First-principles data

## AuZr [P4/nmm, #129]
r2SCAN results
ΔE_hull: 0.0 meV atom⁻¹
cohesive energy: 5.16 eV/atom
density of states at the Fermi energy: 0.52 per eV per atom
bare Sommerfeld coefficient: 2.44 mJ/(mol K²)
calculated density: 12.01 g/cm^3
ΔE_f with SOC: -0.621 eV/atom

## rock-salt plutonium monoantimonide (PuSb)
r²SCAN+rVV10 results
ΔE_hull: 0.0 meV atom⁻¹
cohesive energy: 4.21 eV/atom
density of states at the Fermi energy: 0.28 per eV per atom
bare Sommerfeld coefficient: 1.34 mJ/(mol K²)
calculated density: 9.61 g/cm^3
ΔE_f with SOC: -0.912 eV/atom
observed: density = 9.86 g/cm³ (fcc), formation enthalpy = -150 kJ/mol (298 K)